Simulation summary

r2SCAN+U run on Sr3Fe2IrO9 in C2/m finished: effective hole mass along a direction tilted 2° from the c axis = 1.8 m₀, m*_h,b = 1.9 m₀, hole effective mass at 2° from the normal to the bc plane = 18 m₀
r2SCAN+rVV10 run on Sr2PbCdCl8 in P2/m finished: hole effective mass along a direction 7° from [101] = 1.0 m₀, m*_h,b = 1.4 m₀, hole effective mass along a direction 8° from [10−1] = 4.6 m₀
r2SCAN+rVV10 run on Sr2MnZrSe5 in Cmc2_1 finished: m_h* (∥ c) = 1.1 m₀, m*_h,b = 2.1 m₀, hole effective mass along a = 8.7 m₀
r2SCAN run on YCu3S3 in P-31m finished: ab-plane hole mass = 0.52 m₀, m_h* (∥ c) = 1.4 m₀
r2SCAN+rVV10 run on Cs4Sb2O5 in Cm finished: m* of holes at 11° from the a-axis = 2.0 m₀, m*_h,b = 3.8 m₀, hole effective mass at 11° from the normal to the ab plane = 4.4 m₀
r2SCAN+rVV10 run on NbP2S6 in P1 finished: hole effective mass along a direction 22° from [10−1] = 3.2 m₀, m_h* (10° from b) = 5.4 m₀, hole effective mass along a direction 12° from [1−11] = 8.7 m₀
r2SCAN run on BaAl4O7 in Pnma finished: hole effective mass along a = 0.62 m₀
r2SCAN run on KRhVS3 in P2_1/m finished: m*_h,b = 1.4 m₀, hole effective mass at 3° from the normal to the ab plane = 2.3 m₀, m* of holes at 3° from the a-axis = 11 m₀
r2SCAN run on Li4GaSbO6 in C2 finished: hole effective mass at 5° from the normal to the ab plane = 2.5 m₀, m*_h,b = 3.8 m₀, m* of holes at 5° from the a-axis = 4.2 m₀
r2SCAN+rVV10 run on Rb2KInSb2 in Ibam finished: hole effective mass along a = 0.94 m₀, m_h* (∥ c) = 2.8 m₀, m*_h,b = 7.6 m₀
r2SCAN+rVV10 run on CH10BN3 in I4_1/amd finished: ab-plane hole mass = 3.0 m₀
r2SCAN run on Np(PO4)F in C2/m finished: hole effective mass along a = 8.3 m₀, m*_h,b = 14 m₀
r2SCAN run on YBi3Mo2O12 in C2/c finished: hole effective mass at 2° from the normal to the ab plane = 2.3 m₀, m* of holes at 2° from the a-axis = 4.1 m₀, m*_h,b = 22 m₀
r2SCAN run on Fr2PtF6 in P-3m1 finished: ab-plane hole mass = 27 m₀, m_h* (∥ c) = 14 m₀
r2SCAN+rVV10 run on Rb2K2ZnP2 in R-3m finished: ab-plane hole mass = 2.5 m₀, m_h* (∥ c) = 3.0 m₀
r2SCAN+U+rVV10 run on KVI4 in P-1 finished: hole effective mass along a = 0.52 m₀, hole effective mass along a direction 12° from [011] = 2.0 m₀, hole effective mass along a direction 18° from [01−1] = 24 m₀
r2SCAN run on ordered Mg1.5Zn1.5As2 in Cm finished: m*_h,b = 0.23 m₀, hole effective mass at 12° from the normal to the ab plane = 0.65 m₀, m* of holes at 12° from the a-axis = 2.6 m₀
r2SCAN+U run on Th4UO10 in R-3m finished: ab-plane hole mass = 4.5 m₀
r2SCAN run on MgTiMoO6 in P4_2nm finished: ab-plane hole mass = 1.9 m₀, m_h* (∥ c) = 2.9 m₀
r2SCAN run on Mg2InSbN4 in Pmn2_1 finished: m_h* (∥ c) = 0.82 m₀, hole effective mass along a = 2.5 m₀, m*_h,b = 3.0 m₀
r2SCAN run on AgCd2(BO3)2 in P-1 finished: m* of holes at 24° from the a-axis = 5.2 m₀, m_h* (3° from b) = 9.3 m₀, hole effective mass at 3° from the normal to the ab plane = 28 m₀
r2SCAN+rVV10 run on BaZrSe3 in Pnma finished: m*_h,b = 0.64 m₀, hole effective mass along a = 0.65 m₀, m_h* (∥ c) = 0.70 m₀
r2SCAN+rVV10 run on Ca3SbP in Cmcm finished: hole effective mass along a = 0.17 m₀, m_h* (∥ c) = 18 m₀, m*_h,b = 21 m₀
r2SCAN run on SrV2TeO8 in C2/m finished: m*_h,b = 2.4 m₀, hole effective mass along a direction 13° from [101] = 2.6 m₀, hole effective mass along a direction 22° from [10−1] = 13 m₀